Simulation summary

- CMn3Sn in P-4m2: optB88-vdW unit cell volume 62.10 Å³, number of atoms in the cell 5, volume per atom 12.42 Å³
- vanadium(II) selenide in R-3m: PBE unit cell volume (hexagonal axes, Z = 3) 109.9 Å³
- NaMnF3 in Pnma: r2SCAN+D4 unit cell volume (Z = 4) 249.6 Å³
- BaO6Sb2Sr in Cm: MACE-MPA-0 (machine-learned potential) unit cell volume (20 atoms) 308.3 Å³
- Cu4O5Pt in P2/m: r2SCAN+U unit cell volume 225.0 Å³, number of formula units Z 2
- CaNSbY2 in P4/mmm: PET-MAD-S 1.6 (machine-learned potential) unit cell volume (Z = 1) 111.6 Å³, volume per atom 22.31 Å³
- CoLa8Pt2Ru in P2/m: r²SCAN unit cell volume (Z = 1) 391.1 Å³
- CNTa2 in P-3m1: PBEsol unit cell volume (8 atoms) 88.42 Å³
- Al2GaV3Zn6 in C2/m: SOGGA11 unit cell volume 358.4 Å³, number of formula units Z 2
- alpha-tungsten monoboride in I41/amd: r²SCAN unit cell volume 165.4 Å³, number of atoms in the cell 16
- SnSi2O6 in C222: PET-OMAD-S (machine-learned potential) unit cell volume 291.9 Å³, number of atoms in the cell 18
- B2BaRh2 in I4/mmm: PBE unit cell volume (Z = 2) 176.6 Å³
- MgO2Sn in I4mm: r2SCAN+D3(BJ) unit cell volume 133.7 Å³, number of atoms in the cell 8
- Pb5STe5Zn in P3m1: r2SCAN-L unit cell volume (Z = 1) 488.1 Å³
- Al12NbTa5Ti6 in I4/mmm: PET-OMAD-S (machine-learned potential) unit cell volume 771.2 Å³, number of atoms in the cell 48, volume per atom 16.07 Å³
- cubic AlPt3: PET-MAD-S 1.6 (machine-learned potential) unit cell volume 59.20 Å³, number of formula units Z 1
- wurtzstannite Cu2GeHgS4: r²SCAN unit cell volume 318.4 Å³, number of formula units Z 2, volume per atom 19.90 Å³
- CoCuMg2N2 in Pmmm: r²SCAN unit cell volume 73.80 Å³, number of formula units Z 1
- As4CaIn2Sr2 in C2/m: PET-OMat-S (machine-learned potential) unit cell volume 537.9 Å³, number of formula units Z 2
- C2ClNO in P-1: PET-OMAD-S+D3(BJ) (machine-learned potential) unit cell volume (10 atoms) 171.1 Å³
- Na2SbTe4Y in P2/m: HSE06 unit cell volume 252.8 Å³, number of formula units Z 1
- ZrTiRu2Rh2Al2 in R-3m: HSE06 unit cell volume (hexagonal axes) 346.6 Å³, number of formula units Z 3
- Ge4Si3Ta in R3m: r²SCAN unit cell volume (hexagonal axes) 531.9 Å³, number of formula units Z 3
- CaPd4YZn2 in P-6m2: PBEsol unit cell volume 146.2 Å³, number of formula units Z 1